Simulation summary

r2SCAN run on NbIr3Ga2 (space group P4/mmm) finished: heat of formation = -0.57 eV/atom